Calculated properties

crystal; symmetry; functional; remark; result
Ti3Rh6Fe2Ir; C2/m; HSE06; doubtful: the cell isn't fully relaxed; "volume of the conventional unit cell (24 atoms) 333.9 Å³; volume per atom 13.91 Å³"
Ni-Ga compound Ni₂Ga; P6₃/mmc; r2SCAN; -; volume of the conventional unit cell (6 atoms) 68.70 Å³
β-iron monoboride; Pnma; B3LYP; -; unit-cell volume (8 atoms) 72.48 Å³
Gd-Au-Sn compound Gd₂AuSn₄; P4̄m2; SevenNet-0 (machine-learned potential); -; cell volume V (Z = 1) 188.3 Å³
LaAgSi; I41md; HSE06; -; volume of the unit cell (12 atoms) 286.2 Å³
Zr₂Ti₂GeSi; P4mm; r2SCAN; -; "conventional cell volume 107.2 Å³; number of atoms in the cell 6"
InF3; R-3c; PBE; -; "unit cell volume (hexagonal axes) 394.1 Å³; number of atoms in the cell 24; volume per atom 16.42 Å³"
Ti2MnCoSb2; R3m; r2SCAN; doubtful; "unit cell volume (hexagonal axes) 324.1 Å³; number of atoms in the cell 18"
SrCoZn6; P4/mmm; r2SCAN+rVV10; -; "volume of the conventional unit cell 142.8 Å³; number of atoms in the cell 8; volume per atom 17.85 Å³"
La₂ZnSnO₆ (lanthanum zinc tin oxide); R3̄; PBEsol; -; cell volume V (hexagonal axes, 30 atoms) 387.7 Å³
Li-Ir-Pt-Ga compound LiIrPtGa; F4̄3m; PBEsol; -; "cell volume 207.0 Å³; number of formula units Z 4"
Sc3NO3; P21/m; HSE06; -; "volume of the conventional unit cell 160.0 Å³; number of atoms in the cell 14"
Cd₃SnS₂F₆; C2/m; r2SCAN; -; cell volume (Z = 2) 410.4 Å³
KSr₂I₄Br; I4/mcm; r2SCAN+rVV10; -; "cell volume V (32 atoms) 1195 Å³; volume per atom 37.35 Å³"
TiMo3; Immm; MACE-MPA-0 (machine-learned potential); -; volume of the unit cell (8 atoms) 126.5 Å³
V3Ru2Au2; I4/mmm; r2SCAN; -; "cell volume (14 atoms) 207.6 Å³; volume per atom 14.83 Å³"
Ni-Cu-Al compound NiCuAl₄; P4/mmm; MACE-MPA-0 (machine-learned potential); -; "cell volume V (Z = 1) 94.58 Å³; volume per atom 15.76 Å³"
monoclinic vanadium trioxide; -; r2SCAN; -; "cell volume V 198.0 Å³; number of atoms in the cell 20"
K₅CuSb₂ (potassium copper antimonide); R3̄m; r2SCAN+rVV10; -; "cell volume (hexagonal axes) 837.8 Å³; number of atoms in the cell 24"
IrAsSe; P213; r2SCAN; -; "unit cell volume 213.0 Å³; number of atoms in the cell 12"
Pd3AsS5; P21/c; r2SCAN; -; volume of the unit cell (Z = 4) 783.7 Å³
Ru₂VO₄F₂; Pnnm; r2SCAN+U; -; volume of the conventional unit cell (Z = 6) 596.2 Å³
Hf₂Zr₄CS₅; P3m1; PBEsol; -; "unit-cell volume 196.6 Å³; number of atoms in the cell 12"
Fe-Mn-Pd compound Fe₂MnPd; Cmmm; MS0; "not the ground state; doubtful"; "cell volume V 107.6 Å³; number of formula units Z 2"
CuAl₃P₂S₂; P4̄m2; r2SCAN; -; "unit-cell volume 155.5 Å³; number of formula units Z 1; volume per atom 19.44 Å³"
Mo₄RuAl₆B₄ (molybdenum ruthenium aluminum boride); Immm; r2SCAN; -; "unit cell volume (30 atoms) 360.0 Å³; volume per atom 12.00 Å³"
AuGaTe₂ (gold gallium telluride); Cm; PET-MAD-S 1.6 (machine-learned potential); -; volume of the conventional unit cell (8 atoms) 246.2 Å³
ErSeF; P4/nmm; PBEsol; -; "volume of the conventional unit cell 102.6 Å³; number of atoms in the cell 6; volume per atom 17.09 Å³"
EuSiTeO6; P312; r2SCAN; -; "volume of the conventional unit cell 114.7 Å³; number of atoms in the cell 9"
COS; R3m; LDA; -; cell volume (hexagonal axes, 9 atoms) 160.1 Å³
germanium diselenide (GeSe₂); I4₁/amd; LDA; -; "cell volume 255.7 Å³; number of atoms in the cell 12"
hafnium triiodide (HfI₃); P6₃/mcm; r2SCAN+rVV10; -; "conventional cell volume 296.7 Å³; number of formula units Z 2"